Crystal; Space group; Case; Functional; Remark; Result
CrMoS4; P-6m2; -; r²SCAN+rVV10; -; "vibrational Helmholtz free energy at 50 K 53 meV/atom; vibrational Helmholtz free energy at 100 K 52 meV/atom; vibrational Helmholtz free energy at 200 K 43 meV/atom; vibrational Helmholtz free energy at 298 K 25 meV/atom; vibrational Helmholtz free energy at 600 K -69 meV/atom; vibrational Helmholtz free energy at 1000 K -251 meV/atom"
ZrS2/PdSe2 bilayer; -; -; HSE06 with r²SCAN's spin-orbit shift; -; "computed energy gap of PdSe2 2.25 eV; computed energy gap of ZrS2 1.98 eV"
ScInSn; P2_1/c; -; DFT-r2SCAN; -; "Sn 5s PDOS per atom integrated over occupied states 1.4; occupied Sn 5s band center relative to the Fermi level -7.29 eV; Sn 5p PDOS per atom integrated over occupied states 2.8; occupied Sn 5p band center relative to the Fermi level -2.57 eV"
Pd4Zn2GaSn; P4/mmm; -; DFT-PBEsol; -; "min. optical phonon freq. at Γ (imag. as negative) 82.75 cm^-1; phonon contribution to the basal-plane electrical resistivity at 300 K 17.64 μΩ cm; phonon-limited resistivity along the c axis at 300 K 15.11 μΩ cm; total EPC strength λ 0.695; electronic MFP λe (T = 300 K) 6.162 nm"
K2Ag2GeBr6; C2/m; -; r²SCAN+rVV10; -; "K 3p PDOS per atom integrated over occupied states 6.0; occupied K 3p band center relative to the valence band maximum -13.13 eV; Ag 4d PDOS per atom integrated over occupied states 9.9; occupied Ag 4d band center relative to the valence band maximum -2.96 eV; Ge 4s PDOS per atom integrated over occupied states 1.9; occupied Ge 4s band center relative to the valence band maximum -6.40 eV"
Bi2ZrF11; Ibam; -; DFT-r2SCAN; has imaginary modes; most negative vibrational frequency of the lattice -195 cm^-1
V2Nb5; R-3m; -; BEEF-vdW; -; computed band gap 0.00 eV
Y4S5; I4/m; -; r²SCAN+rVV10; -; bulk modulus 80 GPa
TiSi3; Imma; -; DFT-r2SCAN; -; magnetization M 0.00 μB/atom
BaCoRhGe2; I-4m2; (100) surface, 6.1 Å film; optPBE-vdW; -; electron work function 3.51 eV
HfGeO4; I41/a; Ge and Hf on each other's sites, charge: 0; DFT-r2SCAN; -; E_f (close antisite pair) 2.85 eV
Ca2CdP2; Cmc2_1; n-type carriers; r²SCAN with spin–orbit coupling; -; "max. power factor/τ (T = 300 K) 11 ×10¹⁰ W/(m K² s); max. power factor/τ (T = 600 K) 29 ×10¹⁰ W/(m K² s); max. power factor/τ (T = 900 K) 46 ×10¹⁰ W/(m K² s)"